DFT results

| crystal | space group | functional | result |
|---|---|---|---|
| Ti4SiC3 MAX phase | - | DFT (PBEsol) | unit cell volume 180.8 Å³; number of atoms in the cell 16 |
| rhombohedral ScNaTe2 | R3m, #160 | PET-OMAD-S+D3(BJ) (machine-learned potential) | cell volume V (hexagonal axes) 353.4 Å³; number of atoms in the cell 12 |
| orthorhombic calcium orthostannate (Ca2SnO4) | Pbam, #55 | PET-MAD-S 1.6+D3(BJ) (machine-learned potential) | unit cell volume (14 atoms) 180.2 Å³ |
| rhombohedral BaSrHf6O12 | R3m, #160 | MACE-MPA-0 (machine-learned potential) | unit cell volume (hexagonal axes) 809.1 Å³; number of atoms in the cell 60 |
| CdZnO2 | Cmmm | PBE+D3 | cell volume 241.1 Å³; number of atoms in the cell 16; volume per atom 15.07 Å³ |
| cubic AgAl5Se4S4 | F-43m, #216 | HSE06 hybrid DFT | volume of the unit cell (56 atoms) 1128 Å³ |
| orthorhombic Li2CdSiS2Te2 | Fmm2, #42 | r²SCAN+D3(BJ) | unit cell volume (Z = 4) 786.4 Å³ |
| monoclinic IrPtNi2Si4 | Pm, #6 | DFT (PBEsol) | unit-cell volume 106.3 Å³; number of atoms in the cell 8 |
| tetragonal TaRuCoAl | P4mm, #99 | DFT-LDA | unit-cell volume 53.28 Å³; number of formula units Z 1; volume per atom 13.32 Å³ |
| monoclinic TlAlPAs | Cc, #9 | DFT (PBEsol) | unit cell volume (Z = 4) 395.1 Å³ |
| orthorhombic PaRuV2O8 | Cmmm, #65 | r²SCAN+U | cell volume (Z = 2) 271.9 Å³ |
| cubic BaRh4Sb12 | Im-3, #204 | r²SCAN+rVV10 | conventional cell volume 827.2 Å³; number of formula units Z 2; volume per atom 24.33 Å³ |